Simulation summary

Pt₂ZnIn₂ (P3̄m1) | r²SCAN | cell volume per atom: 18.6 Å^3/atom
interface between amorphous In₀.₅Y₀.₅O₁.₂₉N₀.₁₄ and GaN | r²SCAN (remark: a learned potential made the glass) | insulator density: 5.653 g/cm³ | optical permittivity of the dielectric: 4.212